r²SCAN run on Au₄Rb₁₀S (space group R-3m, rhombohedral) finished: mean Bader basin volume (Rb) = 36.1 Å³, mean Bader basin volume (Au) = 64.7 Å³, mean Bader basin volume (S) = 51.1 Å³
r2SCAN+U run on CoBO₃ (space group R-3c, rhombohedral) finished: electron Frohlich coupling = 0.830, electron polaron binding = 85 meV, hole Frohlich coupling = 0.791, hole polaron binding = 83 meV, mean longitudinal polar phonon = 102 meV
r²SCAN run on ZnNi₃Ca₂Si₄ (space group P-4m2, tetragonal) finished: nearest neighbours (Ni–Si) = 2.31 Å, nearest neighbours (Zn–Si) = 2.42 Å, nearest neighbours (Ca–Si) = 3.02 Å
G₀W₀@r2SCAN run on Cu₃Ir (space group Pnma, orthorhombic) finished: lifetime of electrons at 2 eV by G0W0 = 6.4 fs, inelastic mean free path of electrons at 2 eV by G0W0 = 5.2 nm, inelastic mean free path of electrons at 5 eV by G0W0 = 1.87 nm, lifetime of holes at 2 eV by G0W0 = 6.7 fs, inelastic mean free path of holes at 2 eV by G0W0 = 0.8 nm
r2SCAN+rVV10 run on amorphous Sb27Si19Se54 (remark: a learned potential made the glass; this method failed its lab check; its conductivities tend to be low) finished: Allen-Feldman thermal conductivity (100 K) = 0.113 W/(m K), Allen-Feldman thermal conductivity (150 K) = 0.120 W/(m K), Allen-Feldman thermal conductivity (200 K) = 0.123 W/(m K), Allen-Feldman thermal conductivity (250 K) = 0.125 W/(m K), Allen-Feldman thermal conductivity (400 K) = 0.127 W/(m K), Allen-Feldman thermal conductivity (500 K) = 0.128 W/(m K)
r²SCAN run on NbFeSb (space group F-43m) finished: isochoric specific heat at 298 K = 0.253 J/(g K)
r2SCAN+rVV10 run on ZrIn₂S₃ (space group P2₁/m, monoclinic) finished: mean phonon frequency (In) = 60 cm-1, mean phonon frequency (Zr) = 152 cm-1, mean phonon frequency (S) = 222 cm-1
TPSS run on LiTiPtGa (space group P-43m) finished: reflectance at 589 nm = 52.59 %, refractive index at 589 nm = 3.902, extinction coefficient at 589 nm = 2.982, refractive index at 193 nm = 1.354, extinction coefficient at 193 nm = 2.262
r2SCAN+rVV10 run on AuSb2H4F16 (space group P-1) finished: electron mass (at 3° from a) = 11 m_e
r²SCAN run on PbSrSiO₄ (space group P2₁2₁2₁, orthorhombic) finished: field gradient Vzz (Si) = -1.31 ×10²¹ V/m², field gradient's asymmetry (Si) = 0.78
G0W0+BSE run on ordered ZrSi₀.₅Ge₀.₅O₄ (space group I-4m2, tetragonal) finished: binding energy of the lowest direct exciton = 0.989 eV, energy of the lowest bright exciton = 6.150 eV, refractive index at 589 nm with excitons = 1.980
HSE06 run on ramanite-(Rb) (RbB₅O₆(OH)₄·2H₂O), (010)-oriented surface, terminated by H over H, from the bulk band edges finished: surface electron affinity = 0.28 eV
r²SCAN run on SnZrLa (space group I4/mmm, tetragonal) finished: mean Bader charge (La) = 1.26 e, mean Bader charge (Zr) = 0.68 e, mean Bader charge (Sn) = -1.94 e
r2SCAN + SOC run on SnSrS₂ (space group Cm, monoclinic) (remark: The undoped crystal's own electrons and holes change the coefficient by 10 μV/K or more up to 10¹⁸ per cm³ at 900 K, and the second set's often at heavier doping and lower temperature too. Those values hang on the gap, and on giving electrons and holes the same relaxation time. r2SCAN usually makes a gap too narrow. HSE06 gives these bands a gap of 0.82 eV) finished: undoped Seebeck coefficient (best conducting, 300 K) = -128 μV/K, undoped Seebeck coefficient (best conducting, 600 K) = -76 μV/K, undoped Seebeck coefficient (best conducting, 900 K) = -57 μV/K, undoped Seebeck coefficient (second, 300 K) = 113 μV/K, undoped Seebeck coefficient (second, 900 K) = -31 μV/K
HSE06 + SOC run on In0.125Ga0.875Sb/Al0.5625Ga0.4375Sb on Al0.5625Ga0.4375Sb(110) finished: electron barrier from the first layer into the second = 0.502 eV, hole barrier from the first layer into the second = 0.294 eV, theoretical first layer's gap = 0.440 eV, theoretical second layer's gap = 1.235 eV
r2SCAN+rVV10 run on amorphous Y₂O₃–HfO₂–ZrO₂ (24.2 mol% Y₂O₃, 38.5 mol% HfO₂, 37.3 mol% ZrO₂) (remark: a learned potential made the glass) finished: harmonic heat capacity (100 K) = 0.155 J/(g K), harmonic heat capacity (150 K) = 0.236 J/(g K), harmonic heat capacity (200 K) = 0.297 J/(g K), harmonic heat capacity (250 K) = 0.341 J/(g K), harmonic heat capacity (300 K) = 0.372 J/(g K), harmonic heat capacity (400 K) = 0.411 J/(g K)